DFT results

r2SCAN with hybrid band edges predicts that the interface between a-Lu₂O₃ and 4H-SiC (remark: a learned potential made the glass) has a hole injection barrier of 2.38 eV.

r2SCAN with HSE06 band edges predicts that a crystalline silver gate on a-ZrO₂, with 4.5 interfacial O atoms per nm² (remark: a learned potential made the glass; doubtful) has a hole injection barrier of 1.747 eV.

r2SCAN with HSE06 band edges predicts that crystalline Ru3Tl on amorphous HfO2 (remark: a learned potential made the glass; doubtful) has a hole injection barrier of 3.441 eV.

r2SCAN with hybrid band edges predicts that amorphous Ca2La2O5 on GaN (remark: a learned potential made the glass) has a hole injection barrier of 0.315 eV.

r2SCAN with HSE06 band edges gives a crystalline Mo₃WN₄ gate on a-ZrO₂, with 2 interfacial O atoms per nm² (remark: a learned potential made the glass; doubtful) a hole injection barrier of 3.697 eV.

r2SCAN+rVV10 with HSE06 band edges gives the molybdenum(100)–monolayer bismuth selenide interface (remark: the sheet didn't stay whole; this method failed a lab check: a barrier's change between two contacts, against spectra) a hole injection barrier of 1.392 eV.

r2SCAN with HSE06 band edges gives a crystalline Hf₃NbC₄ gate on a-HfO₂ (remark: a learned potential made the glass; doubtful) a hole injection barrier of 3.864 eV.

r2SCAN with HSE06 band edges predicts that a crystalline Mo₃Hf gate on a-HfSiO₄, with 4.5 interfacial O atoms per nm² (remark: a learned potential made the glass; doubtful) has a hole injection barrier of 4.468 eV.

r2SCAN with HSE06 band edges predicts that crystalline Y on amorphous Al2O3 with 2 O/nm² between them (remark: a learned potential made the glass; doubtful) has a hole injection barrier of 5.161 eV.

r2SCAN with HSE06 band edges predicts that a Zr₃Cd gate on a-SiO₂ (remark: a learned potential made the glass; doubtful) has a hole injection barrier of 5.61 eV.

r2SCAN+rVV10 with HSE06 band edges gives Pm-3m Sr3SnO(111) on P3121 BiPO4(0001) (remark: this method failed a lab check: a barrier's change between two metals on one substrate) a hole injection barrier of 3.56 eV.

r2SCAN with hybrid band edges predicts that amorphous Si0.9B0.1O1.95 on 4H-SiC (remark: a learned potential made the glass) has a hole injection barrier of 3.745 eV.

r2SCAN with hybrid band edges predicts that the interface between a-Nb₀.₈Ta₀.₂O₂.₅ and gallium nitride (remark: a learned potential made the glass) has a hole injection barrier of 1.173 eV.

r2SCAN with HSE06 band edges predicts that a Pb₃Ir gate on a-HfO₂ (remark: a learned potential made the glass; doubtful) has a hole injection barrier of 3.70 eV.

r2SCAN with HSE06 band edges predicts that a Re₃Pd gate on a-Al₂O₃ (remark: a learned potential made the glass; doubtful) has a hole injection barrier of 4.072 eV.

r2SCAN with HSE06 band edges predicts that a Re₃Zr gate on a-HfO₂ (remark: a learned potential made the glass; doubtful) has a hole injection barrier of 4.146 eV.

r2SCAN with hybrid band edges gives the interface between a-Ge₀.₉Ta₀.₁O₂.₀₅ and gallium nitride (remark: a learned potential made the glass) a hole injection barrier of 2.32 eV.

r2SCAN with HSE06 band edges gives a largely disordered W₃La gate on a-ZrO₂ (remark: a learned potential made the glass; doubtful) a hole injection barrier of 4.357 eV.

r2SCAN with HSE06 band edges gives a Nb₃Fe gate on a-Al₂O₃ (remark: a learned potential made the glass; doubtful) a hole injection barrier of 4.44 eV.

r2SCAN with HSE06 band edges gives a Ca₃W gate on a-SiO₂ (remark: a learned potential made the glass; doubtful) a hole injection barrier of 6.313 eV.

r2SCAN with hybrid band edges gives the interface between a-Hf₀.₆Mg₀.₄O₁.₃₇N₀.₁₅ and 4H-SiC (remark: a learned potential made the glass) a hole injection barrier of 1.582 eV.

r2SCAN with hybrid band edges predicts that amorphous Nb0.7Hf0.3O2.35 on GaN (remark: a learned potential made the glass) has a hole injection barrier of 1.51 eV.

r2SCAN with HSE06 band edges predicts that a Pt₃Ta gate on a-Al₂O₃ (remark: a learned potential made the glass; doubtful) has a hole injection barrier of 3.727 eV.

r2SCAN with HSE06 band edges gives OsRe on amorphous HfSiO4 (remark: a learned potential made the glass; doubtful) a hole injection barrier of 4.17 eV.

r2SCAN with hybrid band edges predicts that the interface between a-Ba₀.₆Al₀.₄O₀.₇₃N₀.₃₁ and gallium nitride (remark: a learned potential made the glass) has a hole injection barrier of -0.75 eV.

r2SCAN with HSE06 band edges predicts that largely disordered Ir3Lu on amorphous ZrO2 with 7 O/nm² between them (remark: a learned potential made the glass; doubtful) has a hole injection barrier of 2.942 eV.

r2SCAN with HSE06 band edges gives a crystalline trinickel aluminide gate on a-Al₂O₃, with 4.5 interfacial O atoms per nm² (remark: a learned potential made the glass; doubtful) a hole injection barrier of 3.143 eV.

r2SCAN with HSE06 band edges predicts that a Pb₃Ti gate on a-Al₂O₃ (remark: a learned potential made the glass; doubtful) has a hole injection barrier of 4.442 eV.

r2SCAN with HSE06 band edges predicts that a Mn₃Hf gate on a-ZrO₂ (remark: a learned potential made the glass; doubtful) has a hole injection barrier of 4.072 eV.

r2SCAN with HSE06 band edges gives a crystalline Ti₃Tl gate on a-HfO₂, with 2 interfacial O atoms per nm² (remark: a learned potential made the glass; doubtful) a hole injection barrier of 4.34 eV.

r2SCAN+rVV10 with HSE06 band edges predicts that Cu₃Sn(100) on top of lead telluride (111) (remark: this method failed a lab check: a barrier's change between two metals on one substrate) has a hole injection barrier of 0.316 eV.

r2SCAN+rVV10 with HSE06 band edges gives Pm-3m HoRh(110) on Cmcm TlI(010) (remark: this method failed a lab check: a barrier's change between two metals on one substrate; 4f levels left out) a hole injection barrier of 1.80 eV.